First-principles data

ScLaCa<sub>2</sub> [#99]; r2SCAN; plasma frequency: 1.83 eV; rms Fermi velocity: 2.42 ×10⁵ m/s; resistivity times mean free path: 38.2 ×10⁻¹⁶ Ω m²; spin polarisation of current: 4 %